DFT results

Crystal, Symmetry, Functional, Result
SrSn3, R-3m, r²SCAN, "cell volume V (hexagonal axes, Z = 12) 1425 Å³"
wülfingite (zinc hydroxide), -, r²SCAN, unit-cell volume (Z = 4) 209.4 Å³
Zn2SSe, P-4m2, Stillinger-Weber (force field), volume of the conventional unit cell 85.91 Å³; number of formula units Z 1
gallium(III) telluride, Imm2, GGA-PBEsol, unit-cell volume 306.1 Å³; number of atoms in the cell 10
PbIn3O6, R-3, r²SCAN, "volume of the unit cell (hexagonal axes, Z = 6) 839.4 Å³"
Sr2Ca3Pt4, P21/c, r²SCAN, unit cell volume 449.8 Å³; number of atoms in the cell 18
D019 YMg3, P63/mmc, GGA-PBEsol, unit-cell volume (Z = 2) 195.6 Å³; volume per atom 24.45 Å³
La2Pt9In, Cmmm, r²SCAN, unit cell volume (24 atoms) 458.9 Å³; volume per atom 19.12 Å³